rhombohedral Li₃Tl₃CdBr₈ (R-3m)
functional: r2SCAN+rVV10
field gradient Vzz (Li): -0.01 ×10²¹ V/m²
field gradient's asymmetry (Li): 0.35
quadrupole coupling size (Li): 0.010 MHz
highest NQR line (Li): 0.005 MHz
field gradient Vzz (Tl): -8.90 ×10²¹ V/m²
field gradient's asymmetry (Tl): 0.03

tetragonal SrPd₂GeSi (P4/nmm)
functional: r2SCAN
field gradient Vzz (Sr): 1.92 ×10²¹ V/m²
field gradient's asymmetry (Sr): 0.00
quadrupole coupling size (Sr): 14.2 MHz
highest NQR line (Sr): 2.36 MHz
field gradient Vzz (Ge): -10.8 ×10²¹ V/m²
field gradient's asymmetry (Ge): 0.00

monoclinic TlCaPO₄ (P2₁/m)
functional: r2SCAN+rVV10
field gradient Vzz (P): -0.86 ×10²¹ V/m²
field gradient's asymmetry (P): 0.21

ScNiPt2 (I4/mmm)
functional: r2SCAN
field gradient Vzz (Sc): -2.08 ×10²¹ V/m²
quadrupole coupling size (Sc): 11.1 MHz
highest NQR line (Sc): 2.37 MHz